First-principles data

AgPd(SO4)2 (C2/m) | r²SCAN and PBEsol+U | centre of the most intense infrared absorption band 861 cm⁻¹ | integrated molar absorption coefficient of the strongest IR band 4530 km/mol | combined IR intensity of all vibrational modes 10253 km/mol | maximum polar LO phonon wavenumber 1238 cm⁻¹
V3Mo(PO4)6 (P1) | r²SCAN+U and HSE06 | centre of the most intense infrared absorption band 961 cm⁻¹ | integrated molar absorption coefficient of the strongest IR band 6839 km/mol | combined IR intensity of all vibrational modes 68889 km/mol | maximum polar LO phonon wavenumber 1205 cm⁻¹
Zn2YLaAs2O2 (P4mm) | r2SCAN | centre of the most intense infrared absorption band 325 cm⁻¹ | integrated molar absorption coefficient of the strongest IR band 2951 km/mol | combined IR intensity of all vibrational modes 6482 km/mol | maximum polar LO phonon wavenumber 544 cm⁻¹
Na2Mg(SO3)2·2H2O (P-1) | r²SCAN+rVV10 and r²SCAN | centre of the most intense infrared absorption band 3296 cm⁻¹ | integrated molar absorption coefficient of the strongest IR band 4516 km/mol | combined IR intensity of all vibrational modes 14967 km/mol | maximum polar LO phonon wavenumber 3374 cm⁻¹
Ir2Ba3O9 (R-3c) | r²SCAN and HSE06 | centre of the most intense infrared absorption band 688 cm⁻¹ | integrated molar absorption coefficient of the strongest IR band 2360 km/mol | combined IR intensity of all vibrational modes 8232 km/mol | maximum polar LO phonon wavenumber 749 cm⁻¹
2H-tungsten disulfide | r²SCAN+rVV10 and r²SCAN | centre of the most intense infrared absorption band 356 cm⁻¹ | integrated molar absorption coefficient of the strongest IR band 7.07 km/mol | combined IR intensity of all vibrational modes 9.26 km/mol | maximum polar LO phonon wavenumber 438 cm⁻¹
epsilon-indium monoselenide | r²SCAN+rVV10 and r²SCAN | centre of the most intense infrared absorption band 176 cm⁻¹ | integrated molar absorption coefficient of the strongest IR band 221 km/mol | combined IR intensity of all vibrational modes 270 km/mol | maximum polar LO phonon wavenumber 213 cm⁻¹
Cu3CoF8 (P1) | r²SCAN+U and HSE06 | centre of the most intense infrared absorption band 601 cm⁻¹ | integrated molar absorption coefficient of the strongest IR band 257 km/mol | combined IR intensity of all vibrational modes 2742 km/mol | maximum polar LO phonon wavenumber 651 cm⁻¹
FeCl2·2H2O (C2/m) | r²SCAN+U+rVV10 and HSE06 | centre of the most intense infrared absorption band 3554 cm⁻¹ | integrated molar absorption coefficient of the strongest IR band 3489 km/mol | combined IR intensity of all vibrational modes 7534 km/mol | maximum polar LO phonon wavenumber 3629 cm⁻¹
Ho(TeO3)Cl (Pnma) | r2SCAN | centre of the most intense infrared absorption band 657 cm⁻¹ | integrated molar absorption coefficient of the strongest IR band 947 km/mol | combined IR intensity of all vibrational modes 3502 km/mol | maximum polar LO phonon wavenumber 851 cm⁻¹
C6H8MnO4S2 (P21212) | r²SCAN+rVV10 and HSE06 | centre of the most intense infrared absorption band 1582 cm⁻¹ | integrated molar absorption coefficient of the strongest IR band 2093 km/mol | combined IR intensity of all vibrational modes 5310 km/mol | maximum polar LO phonon wavenumber 3093 cm⁻¹
BiLuO3 (R-3) | r2SCAN | centre of the most intense infrared absorption band 240 cm⁻¹ | integrated molar absorption coefficient of the strongest IR band 2413 km/mol | combined IR intensity of all vibrational modes 4928 km/mol | maximum polar LO phonon wavenumber 608 cm⁻¹
CrInScF6 (C2) | r²SCAN+U and HSE06 | centre of the most intense infrared absorption band 457 cm⁻¹ | integrated molar absorption coefficient of the strongest IR band 620 km/mol | combined IR intensity of all vibrational modes 2969 km/mol | maximum polar LO phonon wavenumber 570 cm⁻¹
NiAs2O6 (P-31m) | r²SCAN+U and HSE06 | centre of the most intense infrared absorption band 556 cm⁻¹ | integrated molar absorption coefficient of the strongest IR band 2814 km/mol | combined IR intensity of all vibrational modes 5996 km/mol | maximum polar LO phonon wavenumber 781 cm⁻¹
melilite-type strontium magnesium disilicate | r2SCAN | centre of the most intense infrared absorption band 924 cm⁻¹ | integrated molar absorption coefficient of the strongest IR band 1314 km/mol | combined IR intensity of all vibrational modes 6799 km/mol | maximum polar LO phonon wavenumber 1076 cm⁻¹
BaCo2P4O14 (P-1) | r²SCAN+U and HSE06 | centre of the most intense infrared absorption band 1098 cm⁻¹ | integrated molar absorption coefficient of the strongest IR band 3813 km/mol | combined IR intensity of all vibrational modes 21137 km/mol | maximum polar LO phonon wavenumber 1265 cm⁻¹
zinc blende ZnS | r2SCAN | centre of the most intense infrared absorption band 273 cm⁻¹ | integrated molar absorption coefficient of the strongest IR band 537 km/mol | combined IR intensity of all vibrational modes 537 km/mol | maximum polar LO phonon wavenumber 342 cm⁻¹; vs expt.: zone-centre LO phonon = 352 cm⁻¹ (cubic, 300 K)
RhRb2F6 (P-3m1) | r²SCAN and HSE06 | centre of the most intense infrared absorption band 577 cm⁻¹ | integrated molar absorption coefficient of the strongest IR band 868 km/mol | combined IR intensity of all vibrational modes 1546 km/mol | maximum polar LO phonon wavenumber 631 cm⁻¹
AlK3Cs6Sb4 (P63/mmc) | r²SCAN+rVV10 and r²SCAN | centre of the most intense infrared absorption band 297 cm⁻¹ | integrated molar absorption coefficient of the strongest IR band 688 km/mol | combined IR intensity of all vibrational modes 1579 km/mol | maximum polar LO phonon wavenumber 305 cm⁻¹
ScYO2Te (P21/m) | r2SCAN | centre of the most intense infrared absorption band 342 cm⁻¹ | integrated molar absorption coefficient of the strongest IR band 1273 km/mol | combined IR intensity of all vibrational modes 4752 km/mol | maximum polar LO phonon wavenumber 603 cm⁻¹
NbAg3Te2S2 (Cmm2) | r²SCAN+rVV10 and r²SCAN | centre of the most intense infrared absorption band 390 cm⁻¹ | integrated molar absorption coefficient of the strongest IR band 205 km/mol | combined IR intensity of all vibrational modes 425 km/mol | maximum polar LO phonon wavenumber 399 cm⁻¹
Ag5CaSbO6 (P-31c) | r2SCAN | centre of the most intense infrared absorption band 376 cm⁻¹ | integrated molar absorption coefficient of the strongest IR band 1780 km/mol | combined IR intensity of all vibrational modes 6717 km/mol | maximum polar LO phonon wavenumber 633 cm⁻¹
CuGaSnSe4 (I-4) | r²SCAN+rVV10 and r²SCAN | centre of the most intense infrared absorption band 228 cm⁻¹ | integrated molar absorption coefficient of the strongest IR band 414 km/mol | combined IR intensity of all vibrational modes 1062 km/mol | maximum polar LO phonon wavenumber 258 cm⁻¹
scheelite-type LuVO4 (I41/a) | r2SCAN | centre of the most intense infrared absorption band 744 cm⁻¹ | integrated molar absorption coefficient of the strongest IR band 3420 km/mol | combined IR intensity of all vibrational modes 6205 km/mol | maximum polar LO phonon wavenumber 915 cm⁻¹